Compound & Symmetry & Theory & Result \\
\hline
Cd2ZnTe3 & Cc & r2SCAN & n for E ∥ (θ = 28° from z, φ = 180° from x) 2.756; n for E ∥ (θ = 62° from z, φ = 0° from x) 2.769; refractive index n$_{b}$ (E ∥ b) 2.770 \\
MgHg$_{2}$S$_{3}$ & Imm2 & r2SCAN and r2SCAN+rVV10 & refractive index n$_{a}$ (E ∥ a) 2.609; refractive index n$_{b}$ (E ∥ b) 2.535; refractive index n$_{c}$ (E ∥ c) 2.520 \\
BaGeTeO$_{6}$ & P$\bar{6}$c2 & r2SCAN & n$_{o}$ 1.841; refractive index n$_{c}$ (E ∥ c) 1.731 \\